Simulation summary

La-Fe-Ir compound La₂FeIr₂ (Cmce) by r²SCAN -> unit-cell volume 435.2 Å³, number of formula units Z 4
YCoGeSi (Cmcm) by r²SCAN -> unit-cell volume 267.2 Å³, number of formula units Z 4, volume per atom 16.70 Å³
hafnium tin tungsten selenide HfSnWSe₆ (P1) by r²SCAN+rVV10 -> cell volume 1922 Å³, number of atoms in the cell 72, volume per atom 26.69 Å³
lithium bismuth telluride LiBiTe₂ (R-3m) by GGA-PBEsol -> unit cell volume (hexagonal axes, Z = 3) 341.9 Å³
NaGaP (C2/m) by r²SCAN+rVV10 -> unit-cell volume (12 atoms) 252.8 Å³
sodium holmium chloride Na₃HoCl₆ (R3) by r²SCAN -> unit cell volume (hexagonal axes, 30 atoms) 776.1 Å³
Mg₃Si₂Te₆ (R-3) by r²SCAN+rVV10 -> unit-cell volume (hexagonal axes, 33 atoms) 947.4 Å³
strontium magnesium tin selenide SrMgSnSe₄ (Fdd2) by r²SCAN -> conventional cell volume 6552 Å³, number of formula units Z 32
strontium niobium indium oxide Sr₂NbInO₆ (Fm-3m) by GGA-PBE -> volume of the conventional unit cell (40 atoms) 561.5 Å³
silver bismuth zirconium sulfide Ag₃Bi₃ZrS₈ (R-3m) by HSE06 -> volume of the unit cell (hexagonal axes) 1049 Å³, number of atoms in the cell 45, volume per atom 23.31 Å³
Ba2Ni2CuN2 (Cmce) by r²SCAN -> unit cell volume 551.0 Å³, number of atoms in the cell 28
Cu₁₂Si₁₂O₃₇ (P1) by r²SCAN+U -> cell volume (61 atoms) 936.4 Å³